r2SCAN+rVV10 run on LiGa5 (space group P6/mmm) finished: crystallographic density D_x = 5.21 g/cm^3, cohesive energy (E_coh) = 2.73 eV/atom, density of states at the Fermi level = 0.397 per eV per atom
DFT-r2SCAN run on TiIrAgAl6 (space group P4mm) finished: crystallographic density D_x = 5.126 g/cm^3, mean nearest-neighbour distance = 2.578 Å, lattice constant a = 4.294 Å, length of lattice vector c = 8.958 Å, mean distance between the silver site and the 10 closest atoms = 2.712 Å
HSEsol run on K3SmSb2 (space group I-42d) finished: crystallographic density D_x = 3.52 g/cm^3, formation energy with respect to competing phases = 115 meV/atom
DFT-r2SCAN run on HfSiS (space group P4/nmm) finished: crystallographic density D_x = 7.96 g/cm^3, formation energy with respect to competing phases = -79 meV/atom, density of states at the Fermi level = 0.12 per eV per atom